[PBEsol] SrAlGeH (space group P3m1), +2% biaxial strain in the (0001) plane: elastic stiffness constant C13 = 19.59 GPa, elastic stiffness constant C33 = 53.77 GPa, elastic stiffness constant C44 = 41.47 GPa, strain-induced change in total energy = 7.291 meV/atom, avg. in-plane stress (+ = tension) = 3.034 GPa, Poisson's ratio (Hill) = 0.160
[PBE] Ge2Si (space group Fm-3m): density of states within about 0.2 eV of the Fermi energy = 0.525 states/eV per atom, Fermi velocity averaged over the Fermi surface = 11.10 10⁵ m/s
[r2SCAN] CdPbSe2 (space group P-4m2): ρ = 5.808 g cm⁻³, ⟨d_NN⟩ = 2.750 Å, a-axis lattice constant = 4.521 Å, unit-cell edge length c = 6.679 Å, Pb-site bond length averaged over the 4 nearest neighbours = 2.949 Å
[LAK] rhombohedral perovskite NbKO3: average electron effective mass = 1.14 m_0
[HSE06] P2NBr7 (space group C2): computed direct gap E_g^dir = 2.45 eV
[r2SCAN] Cd17Th2 (space group R-3m): atomic volume = 22.3 Å3/atom
[r2SCAN] Fe7Si4 (space group P-6m2), lattice fixed to that of Fe7Ge4: computed bandgap energy = 0.00 eV
[PBEsol] Cu3Cs2Se3 (space group Cm): total magnetic moment per atom = 0.00 μ_B/atom
[r2SCAN] AgHoSe2 (space group P3m1) (remark: 4f moments left out): total magnetic moment per atom = 0.00 μ_B/atom
[r2SCAN] TcNaO4 (space group I-42m) (remark: without LO-TO splitting): maximum zone-center phonon frequency (no LO-TO splitting) = 945 cm^-1
[PBEsol] SrNaSb (space group P-62m): lowest optical-branch frequency at the BZ center (negative for an imaginary mode) = 77.28 cm^-1
[HSE06] Ca2TiTcO6 (space group P21/c): maximum local magnetic moment = 1.67 μB, μ_0M = 0.00 T, energy gain of the FM state over the most stable alternative spin configuration = -40 meV per magnetic atom
[r2SCAN] LiGdSiTe4 (space group Pnma): atomic volume = 33.0 Å3/atom
[r2SCAN] SrSiF6 (space group R-3): formation energy = -3.78 eV per atom
[r2SCAN+rVV10, against HSE06's band edges] CsSbSe2 (space group P21/c), Sn-for-Sb substitution (Sn_Sb): min(E_T − E_V, E_C − E_T) for the deepest defect level = 0.86 eV, E_A − E_V = 0.86 eV
[PBEsol] CdCuSc (space group P-62m): atomic volume = 17.7 Å3/atom